With r2SCAN+rVV10, we obtain for MnNbTe₄ (P2/m) a worst-axis resistivity scaling figure of merit ρ0 × λ of 51.7 ×10⁻¹⁶ Ω m² and a spin polarization P of the electric current of 43 %.